With r²SCAN, we obtain for monoclinic Ca2TiO(PO4)2 [Cc] a mean Bader charge on calcium atoms of 1.69 e, a mean Bader charge on titanium atoms of 2.38 e, a mean Bader charge on phosphorus atoms of 3.88 e and a mean Bader charge on oxygen atoms of -1.50 e. With r²SCAN, we obtain for orthorhombic Cu2Si [Cmmm] a mean Bader charge on copper atoms of 0.01 e and a mean Bader charge on silicon atoms of -0.02 e.